According to r2SCAN, Pd3Ga7 [Im-3m] has a superconducting gap parameter Δ of 0.023 meV, a superconducting London penetration depth of 45 nm, a coherence length of 6100 nm, an electronic specific heat coefficient γ including electron-phonon enhancement of 6.5 mJ/(K² mol of formula units), a N(E$_F$) for both spins of 0.20 per eV per atom and an intraband plasma frequency Ω$_p$ of 5.2 eV.

According to r2SCAN, Au$_2$La [P6/mmm, No. 191] has a superconducting gap parameter Δ of 0.18 meV, a relative spread of the superconducting gap of 51 %, a superconducting London penetration depth of 51 nm, a coherence length of 400 nm, an electronic specific heat coefficient γ including electron-phonon enhancement of 8.1 mJ/(K² mol of formula units) and a N(E$_F$) for both spins of 0.70 per eV per atom.

According to PBEsol + spin-orbit coupling, A15 SiW$_3$ has a superconducting gap parameter Δ of 0.13 meV, a superconducting London penetration depth of 42 nm, a coherence length of 740 nm, an electronic specific heat coefficient γ including electron-phonon enhancement of 5.5 mJ/(K² mol of formula units), a N(E$_F$) for both spins of 0.40 per eV per atom and an intraband plasma frequency Ω$_p$ of 5.7 eV.

According to PBEsol, As$_7$Ca$_2$Ni$_{12}$ [P$\bar{6}$, No. 174] has a superconducting gap parameter Δ of 0.063 meV, a superconducting London penetration depth of 93 nm, a coherence length of 500 nm, an electronic specific heat coefficient γ including electron-phonon enhancement of 52 mJ/(K² mol of formula units), a N(E$_F$) for both spins of 0.73 per eV per atom and an intraband plasma frequency Ω$_p$ of 2.5 eV.

According to r2SCAN, OTa [Pm$\bar{3}$m, No. 221] has a superconducting gap parameter Δ of 0.23 meV, a relative spread of the superconducting gap of 68 %, a superconducting London penetration depth of 45 nm, a coherence length of 450 nm, an electronic specific heat coefficient γ including electron-phonon enhancement of 1.9 mJ/(K² mol of formula units) and a N(E$_F$) for both spins of 0.26 per eV per atom.